Computed values

Compound & Symmetry & Functional & Remark & Result \\
\hline
CSe2 & P42/mnm & r²SCAN+D3(BJ) & - & volume of the conventional unit cell (Z = 2) 184.4 Å³; volume per atom 30.74 Å³ \\
RuIr8 & I4/mmm & DFT (r2SCAN) & - & volume of the conventional unit cell 254.2 Å³; number of atoms in the cell 18; volume per atom 14.12 Å³ \\
LaSi & Cmcm & DFT (r2SCAN) & - & volume of the conventional unit cell (8 atoms) 207.4 Å³ \\
K2AuCl4 & P4/mmm & r²SCAN+SOC & - & volume of the conventional unit cell (7 atoms) 207.1 Å³ \\
Ta3VN5 & Cm & MACE-MPA-0 (machine-learned potential) & - & volume of the conventional unit cell (18 atoms) 196.6 Å³ \\
Ag7AsS6 & P213 & DFT (r2SCAN) & - & volume of the conventional unit cell (Z = 4) 1161 Å³ \\
delta-Al3Ni2 & - & vdW-DF2 & - & volume of the conventional unit cell (5 atoms) 73.94 Å³ \\
wurtzite CuCl & - & DFT-PBE & - & volume of the conventional unit cell 80.56 Å³; number of atoms in the cell 4; volume per atom 20.14 Å³ \\
GeSi3C3Sn & P3m1 & SevenNet-l3i5 (machine-learned potential) & - & volume of the conventional unit cell (Z = 1) 114.2 Å³; volume per atom 14.27 Å³ \\
TlCuMg23Cd7S32 & Cm & r²SCANh & - & volume of the conventional unit cell 2967 Å³; number of atoms in the cell 128 \\
C28H16N2 & C2/c & r²SCAN+D4 & - & volume of the conventional unit cell (184 atoms) 1847 Å³ \\
rutile HfO2 & P42/mnm & DFT (LDA) & - & volume of the conventional unit cell 72.56 Å³; number of formula units Z 2 \\
PdSnSe4 & C2/m & vdW-DF2 & - & volume of the conventional unit cell 322.0 Å³; number of atoms in the cell 12 \\
Zr2ScPt3Pd3In3 & Imm2 & DFT (r2SCAN) & - & volume of the conventional unit cell (Z = 2) 426.8 Å³ \\
CaPdP & Pmc21 & HISS & - & volume of the conventional unit cell 236.7 Å³; number of atoms in the cell 12 \\
PrCuSn & P63/mmc & DFT (r2SCAN) & - & volume of the conventional unit cell (Z = 2) 145.1 Å³; volume per atom 24.18 Å³ \\
V5O12 & P-1 & r²SCAN+U & - & volume of the conventional unit cell 514.1 Å³; number of atoms in the cell 34 \\
LaPd6Si3 & P63/m & DFT (r2SCAN) & - & volume of the conventional unit cell (20 atoms) 333.0 Å³; volume per atom 16.65 Å³ \\
Ta2CP & P63/mmc & DFT (r2SCAN) & - & volume of the conventional unit cell (Z = 2) 107.8 Å³ \\
Hf2ZrAl2 & P4/mbm & DFT (r2SCAN) & - & volume of the conventional unit cell (Z = 2) 198.9 Å³ \\
Pt2CuLi & Fm-3m & r²SCAN+D3(BJ)-ATM & - & volume of the conventional unit cell 206.9 Å³; number of formula units Z 4 \\
TeSeO6 & R-3 & DFT (LDA) & - & volume of the conventional unit cell (hexagonal axes, Z = 3) 245.5 Å³; volume per atom 10.23 Å³ \\
CdHgZn2Te4 & Cm & Stillinger-Weber (force field) & - & volume of the conventional unit cell 495.6 Å³; number of formula units Z 2 \\
CaMgTe2 & P3m1 & DFT-PBEsol & - & volume of the conventional unit cell 152.4 Å³; number of formula units Z 1 \\
monoclinic InSe & C2/m & PET-OMat-S+D3(BJ) (machine-learned potential) & - & volume of the conventional unit cell (Z = 4) 202.2 Å³ \\
Ca2Sn2SeS3 & I4/mmm & DFT-PBEsol & - & volume of the conventional unit cell (16 atoms) 382.4 Å³; volume per atom 23.90 Å³ \\
K2Cd2STe2 & C2/m & DFT-PBEsol & - & volume of the conventional unit cell 455.3 Å³; number of atoms in the cell 14; volume per atom 32.52 Å³ \\
Hf3Nb3Si2 & R-3 & MACE-MPA-0 (machine-learned potential) & - & volume of the conventional unit cell (hexagonal axes) 847.2 Å³; number of formula units Z 6; volume per atom 17.65 Å³ \\
Y2Mn3OsSi4 & P-4m2 & HISS & doubtful & volume of the conventional unit cell (Z = 1) 172.3 Å³ \\
NaLiTi3O7 & Fmmm & DFT (r2SCAN) & - & volume of the conventional unit cell (96 atoms) 1055 Å³ \\
Mg2Hf5O12 & P1 & DFT (r2SCAN) & - & volume of the conventional unit cell (Z = 1) 215.8 Å³ \\
Ag2HgSiTe2Se2 & C2 & r²SCANh & - & volume of the conventional unit cell 453.0 Å³; number of formula units Z 2 \\